First-principles data

| crystal | space group | case | functional | remark | surface energy [J m⁻²] |
|---|---|---|---|---|---|
| MgSi2O5 | Cmcm, orthorhombic | (001) facet, film thickness 14.4 Å | MS0 | doubtful: it includes the strain energy of another functional's geometry | 0.9 |
| Cu4FeSe4 | I-42m, tetragonal | (105) facet | DFT-r2SCAN | - | 0.5 |
| Ti4Ru5Ge | P4/mmm, tetragonal | (101) facet, film thickness 6.0 Å | SevenNet-l3i5 (machine-learned potential) | - | 2.2 |
| RbAl(SeO4)2 | P-3, trigonal | (0001) facet | DFT-r2SCAN | may be polar | 1.2 |
| TaRh2 | Cmmm, orthorhombic | (010) facet, film thickness 6.0 Å | rev-vdW-DF2 | doubtful: it includes the strain energy of another functional's geometry | 3.0 |
| AgIn3Sb2Te2 | Cmm2 | (021) surface | r2SCAN+rVV10 | may be polar | 0.5 |
| CsGdBeTe3 | Cmcm, orthorhombic | (130) facet | DFT-r2SCAN | - | 0.2 |
| Hf2ZnN | P63/mmc, hexagonal | (0001) facet | DFT-r2SCAN | - | 1.9 |
| ScFe4Si2 | P42/mnm, tetragonal | (001) facet, film thickness 3.7 Å | PET-OMat-S (machine-learned potential) | - | 2.2 |
| Zr4W3Re5 | Amm2 | (213) surface | DFT-r2SCAN | - | 3.0 |
| KCaBiCl6 | P21, monoclinic | (11-1) facet | DFT-r2SCAN | - | 0.2 |
| YAgSe2 | P-3m1, trigonal | (11-20) facet, film thickness 16.1 Å | mBEEF | doubtful: it includes the strain energy of another functional's geometry | 0.5 |